DFT results

Q: What does HSE06 give for TTB-type K2CeNb5O15?
A: The calculated direct gap Eg^dir is 2.04 eV.

Q: What does r2SCAN+U give for Rb2MnO4 in Pnma?
A: The E_hull is 0.0 meV atom⁻¹ and the theoretical density is 3.75 g/cc.